[r2SCAN meta-GGA] NiAs-type VP: density = 4.86 g/cm³, energy above competing phases = -69 meV/atom, cohesive energy = 4.95 eV/atom, states at Fermi level = 0.38 per eV per atom; vs experiment: density 5 g/cm³ (hexagonal, theoretical density)
[optB86b-vdW] La2Lu2TeSe5 (space group Cm): density = 7.00 g/cm³
[DFT (PBE)] LaIrSi (space group I41md): density = 9.08 g/cm³, cohesive energy = 6.31 eV/atom, states at Fermi level = 0.52 per eV per atom
[PET-MAD-S 1.6 (machine-learned potential)] Nb4Ru2CN (space group P-3m1): lowest optical phonon at the zone centre (negative if imaginary) = 35.35 cm⁻¹